Computed values

Calculations on CuFe2Cr3S8 (R-3m) with DFT (r2SCAN) yield a unit-cell volume (hexagonal axes, 42 atoms) of 736.3 Å³.
With hybrid DFT (HSE06), we obtain for BiPO4 (Cmcm) a unit-cell volume of 324.6 Å³ and a number of atoms in the cell of 24.
Calculations on Sn3As2O (Cm) with DFT (r2SCAN) yield a unit cell volume of 283.1 Å³, a number of formula units Z of 2 and a volume per atom of 23.59 Å³.
With DFT (r2SCAN), we obtain for BaAuBi (F-43m) a volume of the conventional unit cell of 404.5 Å³, a number of formula units Z of 4 and a volume per atom of 33.71 Å³.
Calculations on AgCu4S4 (P-3m1) with DFT (PBEsol) yield a volume of the conventional unit cell of 147.2 Å³ and a number of formula units Z of 1.
With DFT (PBEsol), we obtain for Ga3SbN2 (Cmc21) a cell volume of 371.9 Å³ and a number of formula units Z of 4.
With DFT (PBEsol), we obtain for KNaZr2O6 (Cm) a cell volume of 278.5 Å³ and a number of formula units Z of 2.
Calculations on IrAgSn4 (P4/mmm) with PET-OMat-S (machine-learned potential) yield a conventional cell volume (Z = 1) of 144.6 Å³.
With DFT (r2SCAN), we obtain for Nb2Hf2C3 (I4/mmm) a volume of the conventional unit cell of 187.1 Å³ and a number of formula units Z of 2.
With DFT-LDA, we obtain for BaCd3F8 (Pm-3m) a unit cell volume of 166.9 Å³, a number of atoms in the cell of 12 and a volume per atom of 13.91 Å³.
With DFT (r2SCAN), we obtain for RaBiSbO6 (C2) a volume of the conventional unit cell (Z = 2) of 311.7 Å³.
Calculations on Cd4SeS2Te (Cm) with Stillinger-Weber (force field) yield a unit cell volume (16 atoms) of 442.6 Å³.
With DFT (PBE), we obtain for AgTcO4 (I41/a) a conventional cell volume of 349.7 Å³ and a number of atoms in the cell of 24.
Calculations on post-perovskite CaRhO3 with DFT (r2SCAN) yield a cell volume (Z = 4) of 221.6 Å³.
With PET-MAD-S 1.6 (machine-learned potential), we obtain for TaSi (Cmmm) a volume of the conventional unit cell of 62.86 Å³ and a number of formula units Z of 2.
With DFT (r2SCAN), we obtain for Sr2NbTiO6 (P4/mmm) a cell volume (Z = 1) of 126.0 Å³.
Calculations on Sr2Pt2In (Cmmm) with DFT (r2SCAN) yield a unit cell volume (Z = 2) of 265.6 Å³ and a volume per atom of 26.56 Å³.
Calculations on LiVSi2O6 clinopyroxene (C2/c) with PBE+U yield a volume of the conventional unit cell (40 atoms) of 433.2 Å³.
Calculations on Y4Th3Te12 (C2/m) with r2SCAN+rVV10 yield a cell volume V (Z = 2) of 1411 Å³.
Calculations on HgMnS2 (Cm) with PET-OMat-S (machine-learned potential) (remark: doubtful) yield a cell volume V (8 atoms) of 195.6 Å³ and a volume per atom of 24.44 Å³.
With DFT (r2SCAN), we obtain for spinel Mg2VO4 a unit cell volume (Z = 8) of 576.3 Å³ and a volume per atom of 10.29 Å³.
With PBE+D3(BJ), we obtain for AuInAsCl (Pmn21) a unit cell volume (8 atoms) of 185.0 Å³.
With SOGGA, we obtain for Ta3Mo3Al2C4 (P-3m1) a cell volume V of 150.9 Å³ and a number of formula units Z of 1.
Calculations on Ge31NbTe8Se24 (R3m) with r2SCAN+rVV10 yield a unit cell volume (hexagonal axes) of 4671 Å³ and a number of formula units Z of 3.
Calculations on Ba2Pb2Sb2O (I4/mmm) with SevenNet-l3i5 (machine-learned potential) yield a unit-cell volume of 445.7 Å³, a number of atoms in the cell of 14 and a volume per atom of 31.84 Å³.
With DFT (r2SCAN), we obtain for AuSn2Bi (P4/mmm) a cell volume (4 atoms) of 102.6 Å³ and a volume per atom of 25.64 Å³.
Calculations on TaV2MoO6 (R3) with DFT (PBEsol) (remark: doubtful) yield a conventional cell volume (hexagonal axes) of 307.9 Å³ and a number of atoms in the cell of 30.
With hybrid DFT (HSE06), we obtain for B2NP (Pmn21) a unit-cell volume of 68.16 Å³ and a number of atoms in the cell of 8.
Calculations on Nd2Zr2O7 (Fd-3m) with hybrid DFT (HSE06) yield a unit cell volume (Z = 8) of 1220 Å³.
With r2SCAN+U, we obtain for Tl2CdFeF6 (Immm) a unit cell volume of 316.0 Å³ and a number of atoms in the cell of 20.
With PBE+D3(BJ), we obtain for HfSnSe3Te (Cm) a volume of the conventional unit cell of 321.7 Å³ and a number of atoms in the cell of 12.
With DFT (r2SCAN), we obtain for 6H-SiC (P63mc) a unit cell volume of 123.8 Å³, a number of formula units Z of 6 and a volume per atom of 10.32 Å³.